K2TeSe3 (P21/c) / AMSET without the carriers' screening of phonons (r²SCAN's bands fitted to HSE06's, with spin-orbit coupling) / mobility of holes at 600 K by AMSET 0.0 cm²/(V s) / peak power factor with holes at 600 K by AMSET 0.2 μW/(cm K²) / Seebeck coefficient with 10¹⁹ holes per cm³ at 600 K by AMSET 477 μV/K / peak figure of merit with holes at 600 K for an assumed lattice 0.01 / mobility of holes at 600 K by AMSET along the second-best axis 0.0 cm²/(V s) / rate at which polar phonons scatter holes in the pure crystal at 600 K 840.9 per ps
indium(III) selenide (Cc), temperature: 600, bands: hse06, carriers: holes, doping: 19 / AMSET without the carriers' screening of phonons (r²SCAN's bands fitted to HSE06's, with spin-orbit coupling) / mobility of holes at 600 K by AMSET 6 cm²/(V s) / mobility of holes at 600 K by AMSET along the second-best axis 3 cm²/(V s) / share of polar phonons in the pure crystal's scattering of holes at 600 K 90 % / rate at which polar phonons scatter holes in the pure crystal at 600 K 270.4 per ps / mobility with 10¹⁹ holes per cm³ at 600 K by AMSET 6 cm²/(V s) / conductivity with 10¹⁹ holes per cm³ at 600 K by AMSET 9 S/cm